Calculated properties

Bi2BaSb [P-3m1] was studied in optB86b-vdW, where its cell volume (12 atoms) equals 388.4 Å³.

Within r²SCAN, CuPbF8 [C2/m] is found to have a cell volume (Z = 2) of 269.2 Å³ and a volume per atom of 13.46 Å³.

Al2Ga3Ti3 [Pmmm] was studied in rev-vdW-DF2, where its cell volume (8 atoms) equals 126.3 Å³ and its volume per atom equals 15.79 Å³.

Er2HoCeN4 [P2/m] was studied in r²SCAN, where its cell volume (Z = 1) equals 116.9 Å³ and its volume per atom equals 14.61 Å³.

Within r2SCAN+rVV10, C12H8Br2N2O2Ru [Pc] is found to have a cell volume of 688.5 Å³ and a number of atoms in the cell of 54.

Within r²SCAN, WV2 [P-3m1] is found to have a cell volume (Z = 1) of 42.42 Å³ and a volume per atom of 14.14 Å³.

Within r²SCAN, CrP4 [C2/c] is found to have a cell volume (Z = 12) of 942.0 Å³.

SnTa4C2As [P-6m2] was studied in SCAN, where its cell volume (Z = 1) equals 117.8 Å³.

Within SevenNet-l3i5 (machine-learned potential), Sc3Te [Cmcm] is found to have a cell volume of 386.7 Å³ and a number of atoms in the cell of 16.

Fe3Ge2 [R-3m] was studied in r²SCAN, where its cell volume (hexagonal axes) equals 414.0 Å³ and its number of formula units Z equals 6.

body-centered tetragonal indium was studied in r²SCAN, where its cell volume equals 52.72 Å³ and its number of atoms in the cell equals 2.

orthorhombic CoLa2O4 was studied in r2SCAN+U+rVV10, where its cell volume equals 385.3 Å³ and its number of formula units Z equals 4.

YHf2W3Re3 [P-3m1] was studied in r²SCAN, where its cell volume equals 326.7 Å³, its number of formula units Z equals 2 and its volume per atom equals 18.15 Å³.

Within SevenNet-0 (machine-learned potential), rocksalt cadmium oxide is found to have a cell volume of 109.5 Å³, a number of formula units Z of 4 and a volume per atom of 13.68 Å³.

Pd6NiIn2 [C2/m] was studied in PET-OMat-S (machine-learned potential), where its cell volume equals 287.0 Å³, its number of atoms in the cell equals 18 and its volume per atom equals 15.94 Å³.

Within TM, ScYTe [P4/nmm] is found to have a cell volume (Z = 2) of 146.8 Å³.

Within r2SCAN+rVV10, Hf4CO [R-3m] is found to have a cell volume (hexagonal axes) of 281.9 Å³, a number of atoms in the cell of 18 and a volume per atom of 15.66 Å³.

InPd5Si [P4/mmm] was studied in r²SCAN, where its cell volume equals 109.5 Å³ and its number of formula units Z equals 1.

Ni3Ca6NaO12 [C2] was studied in r2SCAN+U, where its cell volume equals 502.9 Å³ and its number of atoms in the cell equals 44.

Within PBEsol, Y3Ni4Ge4 [Immm] is found to have a cell volume (Z = 2) of 357.7 Å³.

AlIn2Zr3 [P4/mmm] was studied in HISS, where its cell volume equals 125.3 Å³ and its number of atoms in the cell equals 6.

Within r2SCAN+rVV10, β-Pb3(PO4)2 [R-3m] is found to have a cell volume (hexagonal axes) of 519.5 Å³ and a number of atoms in the cell of 39.

Within revPBE+D3(BJ), 1T-tin diselenide [P-3m1] is found to have a cell volume of 74.40 Å³ and a number of atoms in the cell of 3.

AlPt2Ta [P4/mmm] was studied in HSE06, where its cell volume (4 atoms) equals 60.62 Å³.